{"compound": "La4CeTh3N8", "space_group": "R-3m", "method": "r²SCAN", "distance to the convex hull [meV atom⁻¹]": 0.0, "atomisation energy per atom [eV atom⁻¹]": 6.42, "total DOS at the Fermi energy [per eV per atom]": 0.40, "γ_band [mJ/(mol K²)]": 15.2, "ρ_calc [g/cc]": 8.75, "formation energy with SOC [eV atom⁻¹]": -1.685}
{"compound": "Ca2Os3B5", "space_group": "C2", "method": "r²SCAN", "distance to the convex hull [meV atom⁻¹]": 0.0, "atomisation energy per atom [eV atom⁻¹]": 6.39, "total DOS at the Fermi energy [per eV per atom]": 0.32, "γ_band [mJ/(mol K²)]": 7.7, "ρ_calc [g/cc]": 8.38, "formation energy with SOC [eV atom⁻¹]": -0.428}
{"compound": "Bi2GaGe2Pt7", "space_group": "I4/mmm, tetragonal", "method": "r²SCAN", "distance to the convex hull [meV atom⁻¹]": 87, "atomisation energy per atom [eV atom⁻¹]": 4.93, "total DOS at the Fermi energy [per eV per atom]": 0.50, "γ_band [mJ/(mol K²)]": 14.2, "ρ_calc [g/cc]": 14.18, "formation energy with SOC [eV atom⁻¹]": -0.293}
{"compound": "orthorhombic Nd2O5Ti", "method": "r²SCAN", "vibrational contribution to the entropy at 50 K [J/(mol K)]": 11.2, "vibrational contribution to the entropy at 100 K [J/(mol K)]": 41.6, "vibrational contribution to the entropy at 200 K [J/(mol K)]": 108.0, "vibrational contribution to the entropy at 298 K [J/(mol K)]": 164.8, "vibrational contribution to the entropy at 600 K [J/(mol K)]": 286.4, "vibrational contribution to the entropy at 1000 K [J/(mol K)]": 384.0}